HfTaNb$_6$ (Amm2), neutral Nb vacancy (site 4 of 4), 32-atom supercell | r²SCAN | mean outward shift of the defect site's first shell of neighbours -0.031 Å | largest shift of a host atom 0.322 Å